Calculated properties

r2SCAN meta-GGA gives PtAu2Sn3 [R-3c] a formation energy of -0.27 eV per atom.
GW (G0W0@r2SCAN) gives BaSrO2 [P4/mmm] a computed band gap of 4.21 eV.
r2SCAN meta-GGA gives SnGe8Si3 [P3m1] a lowest optical phonon at the zone centre (negative if imaginary) of 41.91 cm⁻¹.
r2SCAN+rVV10 with HSE06 band edges gives O on As's site in BaAgAs [P63/mmc] (in the growth that favours it most) a formation energy with Fermi level at valence band top (charge +1) of 2.90 eV, a formation energy with Fermi level at valence band top (charge 0) of 3.17 eV and a formation energy with Fermi level at valence band top (charge -1) of 3.62 eV.
r2SCAN+rVV10 predicts that the molybdenum dioxide (10-1) [P21/c]/bismuth telluride (0001) [R-3m] interface (remark: this method failed a lab check: work of separation) has a work of separation of 0.22 J/m².
r2SCAN+rVV10 with HSE06 band edges predicts that the MoTeSe/gallium selenide vdW heterojunction has an electron barrier from the lower sheet into the upper of -0.824 eV.
r2SCAN meta-GGA predicts that La3Ga4Ge [I4/mcm] has a unscreened plasma energy of free electrons of 2.81 eV, a least unscreened plasma energy over polarisations of 2.55 eV, a lowest plasmon of 12.99 eV, a sunlight absorbed by an opaque piece of 44 %, a daylight through a 10 nm film of 27 % and a width of hyperbolic range of 0.00 eV.
r2SCAN meta-GGA predicts that Ag5Au2Zn5 [C2/m] has a resistivity times mean free path along worst axis of 13.3 ×10⁻¹⁶ Ω m².
r2SCAN with HSE06 band edges gives an Ag-on-Hg antisite in Ag4HgGe2S7 [Cc] (in the growth regime where the defect forms most readily) a formation energy with Fermi level at valence band top (charge 0) of 0.68 eV and a formation energy with Fermi level at valence band top (charge -1) of 0.78 eV.
HSE06 + SOC predicts that hole-type charge carriers in vaterite-type yttrium orthoborate [C2/c] has a Seebeck coefficient at 900 K (doping 1e+18 per cm³) of 825 μV/K, a Seebeck coefficient at 900 K (doping 1e+19 per cm³) of 626 μV/K, a Seebeck coefficient at 900 K (doping 1e+20 per cm³) of 428 μV/K and a Seebeck coefficient at 900 K (doping 1e+21 per cm³) of 229 μV/K.
MACE-MPA-0 (machine-learned potential) gives MgVF6 [C2/m] (ordered C2/m structure with 56% unlike-atom pairs) a volume of 15.1 Å³ per atom.
r2SCAN + SOC predicts that hole-type charge carriers in Sr5Bi2O2 [P4/mmm] (remark: The undoped crystal's own electrons and holes change the coefficient by 10 μV/K or more up to 10¹⁸ per cm³ at 600 K and up to 10¹⁹ at 900 K, and the second set's often at heavier doping and lower temperature too. Those values hang on the gap, and on giving electrons and holes the same relaxation time. r2SCAN usually makes a gap too narrow. HSE06 gives these bands a gap of 0.63 eV) has a highest power factor over relaxation time (with a coefficient of at least 100 microvolt per K, 300 K) of 2.2 ×10¹⁰ W/(m K² s).